Simulation summary

With r²SCAN, we obtain for ScVCo2Sb2 (space group Pmn21) (at 300 K) a lattice thermal conductivity within one 100 nm grain (a) of 6.8 W/(m K), a lattice thermal conductivity within one 100 nm grain (b) of 5.3 W/(m K) and a lattice thermal conductivity within one 100 nm grain (c) of 7.2 W/(m K).
With r2SCAN+rVV10, we obtain for Mg₄Te₃S (space group Pmm2) (at 300 K) a cubic forces at classical thermal displacements percent of harmonic of 22, a four phonon percent of heat carrying phonons scattering of 14 and a tunnelling percent of conductivity of 1.
With PBEsol+D3(BJ)-ATM, we obtain for NaBaIrH₆ (space group F4̄3m) (remark: without LO-TO splitting) a top optical phonon of 2017 cm-1.
With r2SCAN+rVV10, we obtain for In(TeO₃)F (space group P2₁/c) an electrons per atom (filled shells, In 5s) of 0.5, a band centre from the valence band top (filled shells, In 5s) of -5.24 eV, an electrons per atom (filled shells, In 5p) of 0.7, a band centre from the valence band top (filled shells, In 5p) of -3.64 eV, an electrons per atom (filled shells, Te 5s) of 1.4 and a band centre from the valence band top (filled shells, Te 5s) of -7.94 eV.
With r²SCAN, we obtain for Ta₂O₃Br₃ (space group Amm2) (gap: G0W0, wavelength: 421, thickness: 500) a computed Kane energy of the transition across the least direct gap of 0.00 eV.
Calculations on PdPt2AsTe (space group P21/m) with r²SCAN yield a volume of 19.3 Å³/atom.
Calculations on TiMoSi₄ (space group C2/m) with r²SCAN yield a mean Bader basin volume (Ti) of 9.5 Å³, a mean Bader basin volume (Mo) of 14.7 Å³ and a mean Bader basin volume (Si) of 14.5 Å³.
With r²SCAN, we obtain for a (211)-oriented surface of Mg₁₃Al₁₄ (space group Im3̄m) (MgAl (out of MgAl₃) termination above Al, Mg₂Al₂, 2 Al (out of MgAl₃) and 2 Mg) a tensile surface stress averaged over directions of 1.4 N/m.
Calculations on KHC₃O₂ (space group P2₁/c) with r²SCAN yield an energy above hull of 223 meV/atom, a cohesive energy of 5.36 eV/atom and a density of 2.01 g/cm³.
With r²SCAN, we obtain for the Co impurity in Pt at T = 500 K a free energy of segregation to grain boundaries of 0.088 eV, a segregation energy at the deepest site of -0.084 eV and a volume added per dissolved atom of -2.87 Å³.
Calculations on BaCdBi₂ (space group I4/mmm) with r2SCAN+rVV10 (remark: metallic, and in good metals electrons carry most of the heat) yield a bulk over shear modulus of 1.54, a longitudinal sound speed of 2.87 km/s, a transverse sound speed of 1.69 km/s, a mean sound speed of 1.87 km/s, a Debye temperature of 173 K and a minimum lattice thermal conductivity of 0.33 W/(m K).
With HSE06, we obtain for KAgTcCl₆ (space group P3̄1c) a computed least direct gap of 2.63 eV.
Calculations on TmBiCl6 (space group C2) with HSE06 (remark: 4f levels left out) yield a computed band gap of 5.03 eV.
Calculations on In₄N₃ (space group I4̄m2) with r2SCAN+rVV10 yield a volume of 17.2 Å³/atom.
With r²SCAN, we obtain for TaVW₄ (space group P4/mmm) a reflectance (450 nm) of 54 %, a reflectance (550 nm) of 53 %, a reflectance (633 nm) of 56 % and a reflectance (650 nm) of 57 %.
With r²SCAN, we obtain for a (100)-oriented surface of CaYAu₂Ga₄ (space group Amm2) (a half layer of CaAu termination above Ga) an outer atoms move out from slab middle (Ca) of -0.16 Å and an outer atoms move out from slab middle (Au) of -0.51 Å.